DFT results

Compound; Symmetry; Case; Theory; Result
SnSi8C; R3m, #160; -; rVV10; mean density of states in a window of roughly ±0.2 eV centred on EF 0.111 states/eV per atom
AlNbTiC; P6_3mc, #186; -; PBEsol+SOC; mean density of states in a window of roughly ±0.2 eV centred on EF 0.344 states/eV per atom
CeSH; P6_3/mmc, #194; -; r2SCAN meta-GGA; "mean density of states in a window of roughly ±0.2 eV centred on EF 0.875 states/eV per atom; spin polarization near the Fermi level 99.85 %; max. atomic spin moment ms 0.897 μB"
AlGaNbTi; Pmmm, #47; -1% biaxial strain in the (100) plane; DFT (PBEsol); "mean density of states in a window of roughly ±0.2 eV centred on EF 0.566 states/eV per atom; average Fermi velocity 4.753 10⁵ m/s; strain energy per atom 1.066 meV/atom; ⟨σ∥⟩ (tension positive) -1.065 GPa"